With r²SCAN, we obtain for orthorhombic MnFePt14 [Amm2] an energy above hull of 79 meV/atom, a cohesive energy of 5.61 eV/atom, a states at Fermi level of 1.22 per eV per atom, an unenhanced Sommerfeld coefficient of 46.1 mJ/(mol K²), a density of 19.52 g/cm³ and a formation energy with spin-orbit coupling of -0.140 eV/atom.

Calculations on orthorhombic HoNiC2 [Amm2] with r²SCAN yield an isochoric heat capacity (50 K) of 14.8 J/(mol K), an isochoric heat capacity (100 K) of 36.0 J/(mol K), an isochoric heat capacity (200 K) of 62.0 J/(mol K), an isochoric heat capacity (298 K) of 74.8 J/(mol K), an isochoric heat capacity (600 K) of 90.0 J/(mol K) and an isochoric heat capacity (1000 K) of 95.6 J/(mol K).

Calculations on tetragonal La2Ir4CuP3 [P-4m2] with r²SCAN yield an energy above hull of 49 meV/atom, a cohesive energy of 6.01 eV/atom, a states at Fermi level of 0.31 per eV per atom, an unenhanced Sommerfeld coefficient of 7.3 mJ/(mol K²), a density of 11.77 g/cm³ and a formation energy with spin-orbit coupling of -0.958 eV/atom.

With PBEsol+DMFT, we obtain for tetragonal TiAuIn2 [P4/mmm] an electronic heat capacity coefficient γ of 6.064 mJ/(mol K²).

With r²SCAN, we obtain for YNiCuSi2 [I-4m2] an energy above hull of 6 meV/atom, a cohesive energy of 5.15 eV/atom, a states at Fermi level of 0.36 per eV per atom, an unenhanced Sommerfeld coefficient of 4.25 mJ/(mol K²) and a density of 5.86 g/cm³.

With r²SCAN, we obtain for Rh5Pt4Ga4 [I4/m] an energy above hull of 35 meV/atom, a cohesive energy of 5.19 eV/atom, a states at Fermi level of 0.82 per eV per atom, an unenhanced Sommerfeld coefficient of 25.2 mJ/(mol K²), a density of 14.06 g/cm³ and a formation energy with spin-orbit coupling of -0.457 eV/atom.

Calculations on KSbO3-type Bi3Ir3O11 with r²SCAN yield an energy above hull of 0.0 meV/atom, a cohesive energy of 4.60 eV/atom, a states at Fermi level of 0.20 per eV per atom, an unenhanced Sommerfeld coefficient of 8.0 mJ/(mol K²), a density of 11.03 g/cm³ and a formation energy with spin-orbit coupling of -1.042 eV/atom.

With PET-MAD, harmonic, on a structure that the potential relaxed and DFT didn't, we obtain for hexagonal ZrNbAl [P6_3/mmc] a ratio of the lowest phonon gap's upper edge to its lower (1 if there is no gap) by a learned potential of 1.47, a zero-point energy by a learned potential of 37.6 meV per atom and a vibrational entropy at 298 K by a learned potential of 87.6 J/(mol K).

Calculations on hexagonal Mn3Co [P6_3/mmc] (at 2 GPa) with PBEsol+DMFT yield an electronic heat capacity coefficient γ of 19.704 mJ/(mol K²).

With PBEsol+DMFT, we obtain for monoclinic MgCoPtSi2 [C2/m] (1 + 1 superlattice) an electronic heat capacity coefficient γ of 6.945 mJ/(mol K²).

With r²SCAN, we obtain for tetragonal Ni4PtCu4 [I4/mmm] an energy above hull of 81 meV/atom, a cohesive energy of 4.42 eV/atom, a states at Fermi level of 0.78 per eV per atom, an unenhanced Sommerfeld coefficient of 16.56 mJ/(mol K²), a density of 10.99 g/cm³ and a formation energy with spin-orbit coupling of 0.009 eV/atom.

When ZnSiO3 (Pbca) is measured, the standard entropy is 90 J/(mol K) (orthorhombic). Calculations on orthorhombic ZnSiO3 pyroxene with r²SCAN yield a vibrational entropy (50 K) of 5.5 J/(mol K), a vibrational entropy (100 K) of 21.5 J/(mol K), a vibrational entropy (200 K) of 55.5 J/(mol K), a vibrational entropy (298 K) of 85.0 J/(mol K), a vibrational entropy (600 K) of 153.5 J/(mol K) and a vibrational entropy (1000 K) of 212.0 J/(mol K).